Ca2GaN (Cmcm)
functional: r²SCAN
L* (CIELAB colour): 68
a*: 9
color parameter b*: 1
CIELAB chroma C*: 9

Y3ThRu4 intermetallic (R-3m, rhombohedral)
functional: r²SCAN
L* (CIELAB colour): 73
a*: 4
color parameter b*: 4
CIELAB chroma C*: 6

B2 MnNi (Pm-3m, cubic)
functional: r²SCAN
L* (CIELAB colour): 74
a*: 1
color parameter b*: 12
CIELAB chroma C*: 12

NiIrSn2 intermetallic (P-3m1, trigonal)
functional: r²SCAN
L* (CIELAB colour): 78
a*: 1
color parameter b*: 7
CIELAB chroma C*: 7